Compound  Symmetry  Functional  Remark  Total magnetic moment [μB per formula unit]
Co2NiBi6O18  P321  r2SCAN meta-GGA  another spin order may be lower  3.0
Mg20BeSe20S  P1  HSEsol  -  0.00
ScRuPtAl  F-43m  r2SCAN meta-GGA  -  0.00
VCu2Au  P4/mmm  r2SCAN meta-GGA  -  0.00
V4SeTe7  P3m1  DFT-LDA  another spin order may be lower  2.14
CsCu2Sb  Fd-3m  HSEsol  -  0.00
Ti2VC3  Immm  r2SCAN meta-GGA  -  0.00
TaSe2  C2/m  r2SCAN+rVV10  -  0.00
HgMnS2  P3m1  DFT-LDA  not the ground state  4.99
Ni3Pt  Pmmn  r2SCAN meta-GGA  -  2.79
CaAg3Fe4O12  Im-3  r2SCAN meta-GGA  -  13.25
Pd2SeS3  Cc  r2SCAN+rVV10  -  0.00
BiGaO3  Pc  r2SCAN meta-GGA  -  0.00
SrNiCo2O6  C2/m  r2SCAN+U  -  0.00
Na3Ta8N12  C2/m  r2SCAN meta-GGA  -  0.00
Li2PtGe2  R-3m  DFT (PBEsol)  -  0.00
Bi2CuTiO6  P2_1/c  r2SCAN meta-GGA  -  0.00
Li2Ba2CeO5  C2/m  r2SCAN meta-GGA  -  0.00
AgAlO2  P63/mmc  r2SCAN+rVV10  -  0.00
Sc3VFe4  R-3m  DFT (PBEsol)  another spin order may be lower  0.79
HfNiIr2  Cmcm  r2SCAN meta-GGA  -  0.00
Lu2Ni2Pb  Cmmm  r2SCAN meta-GGA  -  0.00
Ba3Al3N5  P-1  r2SCAN meta-GGA  -  0.00
β-Gd2B4O9  -  r2SCAN meta-GGA  -  0.00